Calculated properties

Ba2ScRuO6 in Fm-3m
functional: HSE06
remark: not the ground state
heat of formation: -2.58 eV per atom

Sc₂GeSi in P2₁/m, monoclinic
functional: r2SCAN
C11: 220 GPa
C12: 35.4 GPa
C13: 52.6 GPa
C22: 204 GPa
C23: 70.9 GPa
C33: 178 GPa

NbNi₈RhAl₂ in P4/mmm, tetragonal
functional: r2SCAN
3p-projected electron count per Al site in the occupied bands: 2.4
mean energy of the filled aluminum 3p states measured from the Fermi level: -4.29 eV

Zn₃GaB₆PO₁₂ in R3m, rhombohedral
functional: HSE06
calculated electronic band gap: 5.74 eV

3C-SiC in F-43m, Sc on Si's site
functional: DD-RSH-CAM
remark: further charges may be stable
emission FWHM at 300 K for electron capture in charge state 0: 0.48 eV

Ra₃Hf₂O₇ in I4/mmm, tetragonal
functional: r²SCAN shifted to the HSE06 gap
refractive index perpendicular to the c axis at 589 nm: 2.03
RI at 589 nm (along c): 2.05

Mg₆ZnCrO₈ in P4/mmm, tetragonal
functional: r²SCAN+U
3d-projected electron count per Zn site in the occupied bands: 9.9
mean energy of the filled zinc 3d states measured from the Fermi level: -8.92 eV
3d-projected electron count per Cr site in the occupied bands: 4.5
mean energy of the filled chromium 3d states measured from the Fermi level: -3.62 eV
2p-projected electron count per O site in the occupied bands: 5.4
mean energy of the filled oxygen 2p states measured from the Fermi level: -6.94 eV

BaCaZnBi₂ in Cmc2₁, orthorhombic
functional: r²SCAN+rVV10
u_rms(Zn) along a at 298 K: 0.115 Å
√⟨u_b²⟩ of Zn at 298 K: 0.126 Å
r.m.s. amplitude of thermal vibration of Zn along the c-axis at T = 298 K: 0.141 Å
u_rms(Bi) along a at 298 K: 0.096 Å
√⟨u_b²⟩ of Bi at 298 K: 0.104 Å
r.m.s. amplitude of thermal vibration of Bi along the c-axis at T = 298 K: 0.117 Å

La₅GaSe₈ in I4̄, tetragonal
functional: r²SCAN + SOC
intrinsic Seebeck coefficient at 900 K: 153 μV K⁻¹

Sr2ZnBiP in P21/m
functional: r²SCAN+rVV10
C46: -0.5 GPa

Li2BaCaSb2 in P-3m1
functional: PBE0
remark: without LO-TO splitting
highest optical phonon frequency at Γ: 363 cm^-1

Cs₃Na₃As₂ in R3̄m, rhombohedral
functional: HSE06
calculated electronic band gap: 0.76 eV

RbMnAuS₂ in Cmme, orthorhombic
functional: r²SCAN+rVV10
V_zz(Rb): -1.33 ×10²¹ V/m²
electric field gradient asymmetry η at the rubidium nucleus: 0.20
Rb quadrupolar coupling magnitude: 4.30 MHz
highest ν_NQR(Rb): 2.16 MHz
V_zz(Mn): 3.78 ×10²¹ V/m²

dilead silicate in P1̄, triclinic, free carriers (electrons)
functional: r²SCAN + SOC
S at carrier concentration 1e+18 cm⁻³ and T = 300 K: -529 μV K⁻¹
S at carrier concentration 1e+19 cm⁻³ and T = 300 K: -336 μV K⁻¹
S at carrier concentration 1e+20 cm⁻³ and T = 300 K: -175 μV K⁻¹
S at carrier concentration 1e+21 cm⁻³ and T = 300 K: -59 μV K⁻¹

V₆CrAl in Pm3̄, cubic
functional: r2SCAN
shortest V–V bond length: 2.31 Å
shortest V–Cr bond length: 2.64 Å
shortest V–Al bond length: 2.67 Å

D022 niobium trialuminide in I4/mmm, tetragonal
functional: RPA@r²SCAN
heat of formation: -0.46 eV per atom

TlScSiS₄ in P2₁/m, monoclinic
functional: r²SCAN shifted to the HSE06 gap
lowest photon energy with direct absorption coefficient α_dir ≥ 1 μm⁻¹: 3.19 eV
calculated absorption onset relative to the band gap: 0.25 eV
lowest photon energy with direct absorption coefficient α_dir ≥ 10 μm⁻¹: 3.80 eV
direct-transition absorption coefficient α(589 nm): 0.00 per μm
ideal solar conversion efficiency of a 0.5 micron thick PV cell without phonon-assisted absorption: 3.0 %

Zn₂Ti₃O₈ in C2/m, monoclinic
functional: HSE06
electronic contribution to the dielectric constant: 4.60
refr. index: 2.15
Δn: 0.344
electronic zero-frequency reflectivity R(0): 0.133
α_el: 18.8 Å³ per formula unit

Sr5In4Al in P4/mmm
functional: r2SCAN
resistivity–mean free path product along the worst axis: 17.3 ×10⁻¹⁶ Ω m²

La₅Ni₂Al₃ (110) in Cmcm, orthorhombic, La-terminated, with La₂Al beneath
functional: r2SCAN
mean in-plane tensile surface stress: 1.0 N/m

CaAuIn₅ in P4/mmm, tetragonal
functional: r2SCAN
shortest Au–In bond length: 2.87 Å
shortest In–In bond length: 3.14 Å
shortest Ca–In bond length: 3.25 Å

Hf2Ir in I4/mcm
functional: r2SCAN
heat of formation: -0.76 eV per atom

YZn₁₁ in Pm3̄m, cubic
functional: PBEsol
mass density: 7.36 g cm⁻³
signed distance to the hull of all other phases (positive above): -1 meV atom⁻¹
density of states at the Fermi level: 0.22 per eV per atom

NbMoS₃Se in P3m1, trigonal, ε_[112̄0] = +0.75%, uniaxial
functional: GFN1-xTB (tight binding)
remark: doubtful: it relaxed to a cell whose proportions differ from the given one's by over 8%
atomic volume: 17.4 Å^3/atom